We ran r²SCAN+rVV10 on monoclinic Sr6IrPd in C2/m and found that its energy above the ground-state hull is 36 meV atom⁻¹, its cohesion energy is 3.19 eV atom⁻¹, its total density of states (TDOS) at EF is 0.54 per eV per atom, its bare electronic specific heat coefficient γ is 10.24 mJ/(mol K²), its density is 4.11 g cm⁻³ and its ΔHf (incl. SOC) is -0.207 eV atom⁻¹.
When cubic V3Mo in Fm-3m is calculated with r2SCAN meta-GGA, the lowest zone-center optical phonon frequency (negative if imaginary) is 228.5 cm⁻¹, the coefficient of linear expansion at 300 K averaged over the three principal axes is 7.241 ppm/K, the Grüneisen γ(300 K) is 1.614, the constant-pressure heat capacity at 300 K is 96.44 J/(mol K) and the S(298.15 K) is 113.44 J/(mol K).
We ran PBEsol+DMFT on a rhombohedral Ta4Mo(0001) slab in R-3m (4.7 Å film) and found that its γel is 17.900 mJ/(mol K²).
When orthorhombic MnIr5 in Cmmm is calculated with PBEsol+DMFT, the γel is 28.044 mJ/(mol K²).
When CaMnNiAs2 in I-4m2 is calculated with r2SCAN meta-GGA, the energy above the ground-state hull is 100 meV atom⁻¹, the cohesion energy is 3.86 eV atom⁻¹, the total density of states (TDOS) at EF is 0.53 per eV per atom, the bare electronic specific heat coefficient γ is 6.20 mJ/(mol K²) and the density is 5.58 g cm⁻³.
When monoclinic MgCdHgTe3 in Cm is calculated with r2SCAN meta-GGA, the lowest zone-center optical phonon frequency (negative if imaginary) is 27.22 cm⁻¹, the coefficient of linear expansion at 300 K averaged over the three principal axes is 5.169 ppm/K, the Grüneisen γ(300 K) is 0.531, the constant-pressure heat capacity at 300 K is 145.02 J/(mol K) and the S(298.15 K) is 280.92 J/(mol K).
When YMg2Co9 in R-3m is calculated with r2SCAN meta-GGA, the energy above the ground-state hull is 23 meV atom⁻¹, the cohesion energy is 4.21 eV atom⁻¹, the total density of states (TDOS) at EF is 0.66 per eV per atom, the bare electronic specific heat coefficient γ is 18.7 mJ/(mol K²) and the density is 6.84 g cm⁻³.
When orthorhombic Ca4Al5Si6 in Cmc2_1 is calculated with r2SCAN meta-GGA, the energy above the ground-state hull is 56 meV atom⁻¹, the cohesion energy is 3.97 eV atom⁻¹, the total density of states (TDOS) at EF is 0.20 per eV per atom, the bare electronic specific heat coefficient γ is 6.9 mJ/(mol K²) and the density is 2.46 g cm⁻³.